DFT results

quartz (O2Si) (P3_221, No. 154) by r²SCAN → unit-cell volume 113.6 Å³, number of formula units Z 3
CaRh2Sn2 (Fmmm) by rev-vdW-DF2 → unit cell volume 449.8 Å³, number of formula units Z 4
defect chalcopyrite HgIn2Se4 by GGA-PBEsol → volume of the unit cell 394.5 Å³, number of atoms in the cell 14
monoclinic As3Ga4N (Cm, No. 8) by SevenNet-0 (machine-learned potential) → unit cell volume (Z = 2) 331.1 Å³, volume per atom 20.69 Å³
monoclinic Mn2NiO16PtS4 (C2/m, No. 12) by PET-OMat-S (machine-learned potential) → conventional cell volume (48 atoms) 603.5 Å³
orthorhombic Ge2O8SiSn (Cmmm, No. 65) by rigid-ion Morse (force field) → conventional cell volume 233.8 Å³, number of atoms in the cell 24, volume per atom 9.744 Å³
Y2AuAlO5 (P31m) by r²SCAN → volume of the conventional unit cell 369.6 Å³, number of formula units Z 3
monoclinic La2O7Si2 (P2_1/c, No. 14) by r²SCAN → conventional cell volume (22 atoms) 319.0 Å³, volume per atom 14.50 Å³
tetragonal Co4GeSi (P4/mmm, No. 123) by optB86b-vdW → unit cell volume 75.37 Å³, number of formula units Z 1
monoclinic Al2As5Ga2In4Sb3 (Pm, No. 6) by LDA → volume of the unit cell 433.6 Å³, number of formula units Z 1
monoclinic GaInTa4Te4 (C2/m, No. 12) by r²SCAN → conventional cell volume 1060 Å³, number of formula units Z 4, volume per atom 26.49 Å³
hexagonal AuGaZr (P6_3mc, No. 186) by PET-OMat-S (machine-learned potential) → unit cell volume 113.3 Å³, number of formula units Z 2, volume per atom 18.88 Å³